First-principles data

Au2TiCaGe (space group I-4m2, No. 119) by optPBE-vdW -> average DOS within approximately ±0.2 eV of the Fermi level 0.624 states/eV per atom